{"compound": "PdRb2Br2Cl2", "space_group": "Pmm2", "method": "r2SCAN+rVV10 shifted to the HSE06 gap", "n(0)": 1.75, "ε∞": 3.07, "optical constant n at 589 nm": 1.80, "long-wavelength Δn": 0.215, "optical birefringence at 589 nm": 0.259, "Abbe value": 20}
{"compound": "Hf-terminated strontium hafnate (010)/zinc (0001) interface", "method": "r2SCAN+rVV10", "interface distance d_int [Å]": 2.50}